DFT results

At the a learned potential, on a structure that the potential relaxed and DFT didn't level, monoclinic KBi2FeO6 (space group P2_1) shows a volume of the MLFF-optimized structure without DFT optimization of 13.08 Å³ per atom.

At the r2SCAN level, rhombohedral CoMnFe2O6 (space group R3) shows a volumetric mass density of 5.51 g cm⁻³, a cohesive energy of 5.10 eV per atom and a Fermi-level density of states of 0.287 per eV per atom.

At the r2SCAN level, La2I (space group P-3m1) (remark: the magnetic order is undecided) shows a magnetic moment per atom of 0.25 Bohr magnetons per atom.

At the PBEsol level, cubic LiHgP (space group F-43m) shows a volumetric mass density of 7.110 g cm⁻³, a mean NN distance of 2.625 Å, a length of lattice vector a of 6.063 Å and a mean Hg-site bond distance (CN = 4) of 2.625 Å.